First-principles data

low quartz (SiO₂), nearest-neighbor B(Si)–N(O) pair by DFT-HSE06 -> association energy (positive = bound) for B(Si)⁰ + N(O)⁺¹ → (B(Si)-N(O))⁺¹ 2.85 eV, association energy (positive = bound) for B(Si)⁰ + N(O)⁰ → (B(Si)-N(O))⁰ 1.73 eV, association energy (positive = bound) for B(Si)⁻¹ + N(O)⁰ → (B(Si)-N(O))⁻¹ 0.23 eV, association energy (positive = bound) for B(Si)⁻¹ + N(O)⁻¹ → (B(Si)-N(O))⁻² -1.77 eV
3C-SiC [F4̄3m], nearest-neighbor P(Si)–Va(Si) pair by DFT-HSE06 (remark: P_Si–v_Si can rearrange into a lower defect; v_Si can rearrange into a lower defect) -> association energy (positive = bound) for P(Si)⁺¹ + Va(Si)⁻¹ → (P(Si)-Va(Si))⁰ 0.59 eV, association energy (positive = bound) for P(Si)⁺¹ + Va(Si)⁻¹ + e⁻ → (P(Si)-Va(Si))⁻¹ 0.90 eV